DFT results

cubic CsPbF3 (Pm-3m) | WC | calculated energy band gap: 2.7 eV
Ti-Co-Pt compound TiCo2Pt (P4/mmm), (001)-plane biaxial strain: -1.5% | DFT (PBEsol) (remark: doubtful: the cell isn't fully relaxed) | calculated energy band gap: 0.0 eV
ErO2TeY (P2_1/m) | HSE06 hybrid DFT (remark: 4f levels left out) | calculated energy band gap: 2.6 eV
ordered Cs0.8Rb0.2Br (I4/mmm) | HSE06 hybrid DFT | calculated energy band gap: 5.5 eV
CaZn7O8 (calcium zinc oxide) (P3m1), +2.25% (10-10) biaxial strain, out-of-plane dimension fixed | PBE0 | calculated energy band gap: 3.4 eV
LuS2 (C2/m) | revM11 | calculated energy band gap: 8.0 eV
K2WO4 (potassium tungsten oxide) (C2/m) | B3LYP | calculated energy band gap: 6.4 eV
NiO10P2Ti2 (P2_1/c) | r2SCAN+U | calculated energy band gap: 3.5 eV